DFT results

1. rutile GeO$_2$ (P4$_2$/mnm): SCAN volume of the unit cell (Z = 2) 56.10 Å³
2. monoclinic V$_3$Co$_2$ (C2/c): DFT (r2SCAN) volume of the unit cell 238.4 Å³, number of formula units Z 4
3. monoclinic NbW$_3$Al$_4$ (Pm): DFT (r2SCAN) volume of the unit cell (Z = 1) 125.0 Å³
4. tetragonal SnHf$_3$Se$_8$ (P-4): DFT-PBEsol volume of the unit cell (Z = 1) 369.6 Å³